{"formula": "Ti2IrPd", "sg": "#123", "xc": "r2SCAN", "magnitude of C_Q(Pd) [MHz]": 26.6, "highest NQR transition frequency for Pd [MHz]": 7.97}
{"formula": "C13H11ClN2OPt", "sg": "#2", "xc": "r2SCAN+rVV10", "magnitude of C_Q(Cl) [MHz]": 34.1, "highest NQR transition frequency for Cl [MHz]": 17.2}
{"formula": "Ca2Pd4SbAs3", "sg": "#115", "xc": "r2SCAN", "magnitude of C_Q(Sb) [MHz]": 225, "highest NQR transition frequency for Sb [MHz]": 67.4}
{"formula": "Tl2CuGeCl5", "sg": "#36", "xc": "r2SCAN+rVV10", "magnitude of C_Q(Ge) [MHz]": 34.4, "highest NQR transition frequency for Ge [MHz]": 5.72}
{"formula": "delafossite AgFeO2", "sg": "#166", "xc": "r2SCAN+U", "magnitude of C_Q(O) [MHz]": 2.55, "highest NQR transition frequency for O [MHz]": 0.766}
{"formula": "CaMg3Ga", "sg": "P21/m", "xc": "r2SCAN", "magnitude of C_Q(Ga) [MHz]": 10.3, "highest NQR transition frequency for Ga [MHz]": 5.23}
{"formula": "C10H4O2S2", "sg": "#14", "xc": "r2SCAN+rVV10", "magnitude of C_Q(S) [MHz]": 25.2, "highest NQR transition frequency for S [MHz]": 12.7}
{"formula": "BaCaAu2Ga2", "sg": "P-3m1", "xc": "r2SCAN", "magnitude of C_Q(Ca) [MHz]": 0.798, "highest NQR transition frequency for Ca [MHz]": 0.171, "V_zz at the Ga nucleus [×10²¹ V/m²]": 10.6, "asymmetry parameter of the electric field gradient at Ga": 0.00, "magnitude of C_Q(Ga) [MHz]": 43.7, "highest NQR transition frequency for Ga [MHz]": 21.8}
{"formula": "NiCoS4", "sg": "P2/m", "xc": "r2SCAN+rVV10", "magnitude of C_Q(Co) [MHz]": 27.5, "highest NQR transition frequency for Co [MHz]": 5.88}
{"formula": "RbLaSiSe4", "sg": "#4", "xc": "r2SCAN+rVV10", "magnitude of C_Q(La) [MHz]": 34.2, "highest NQR transition frequency for La [MHz]": 7.03, "V_zz at the Si nucleus [×10²¹ V/m²]": -0.92, "asymmetry parameter of the electric field gradient at Si": 0.48}
{"formula": "Nb2PdSe4S2", "sg": "C2/m", "xc": "r2SCAN+rVV10", "magnitude of C_Q(S) [MHz]": 10.1, "highest NQR transition frequency for S [MHz]": 5.07}
{"formula": "ZrTiGe2Sb2", "sg": "#99", "xc": "r2SCAN", "magnitude of C_Q(Ti) [MHz]": 11.7, "highest NQR transition frequency for Ti [MHz]": 2.50, "V_zz at the Ge nucleus [×10²¹ V/m²]": -15.2, "asymmetry parameter of the electric field gradient at Ge": 0.06, "magnitude of C_Q(Ge) [MHz]": 72.0, "highest NQR transition frequency for Ge [MHz]": 12.0}
{"formula": "ZnTi4N2S", "sg": "P-6m2", "xc": "r2SCAN", "magnitude of C_Q(N) [MHz]": 0.049, "highest NQR transition frequency for N [MHz]": 0.037, "V_zz at the S nucleus [×10²¹ V/m²]": 3.57, "asymmetry parameter of the electric field gradient at S": 0.00, "magnitude of C_Q(S) [MHz]": 5.99, "highest NQR transition frequency for S [MHz]": 2.99}
{"formula": "RbKZn2Br6", "sg": "#15", "xc": "r2SCAN+rVV10", "magnitude of C_Q(K) [MHz]": 2.77, "highest NQR transition frequency for K [MHz]": 1.51, "V_zz at the Zn nucleus [×10²¹ V/m²]": -5.37, "asymmetry parameter of the electric field gradient at Zn": 0.45, "magnitude of C_Q(Zn) [MHz]": 15.9, "highest NQR transition frequency for Zn [MHz]": 4.58}
{"formula": "Cu4CoGe2S7", "sg": "#5", "xc": "r2SCAN", "magnitude of C_Q(Ge) [MHz]": 27.2, "highest NQR transition frequency for Ge [MHz]": 4.43}
{"formula": "Rb2NpBr4Cl2", "sg": "#12", "xc": "r2SCAN+U", "magnitude of C_Q(Br) [MHz]": 77.6, "highest NQR transition frequency for Br [MHz]": 39.6, "V_zz at the Cl nucleus [×10²¹ V/m²]": 5.00, "asymmetry parameter of the electric field gradient at Cl": 0.54, "magnitude of C_Q(Cl) [MHz]": 9.87, "highest NQR transition frequency for Cl [MHz]": 5.17}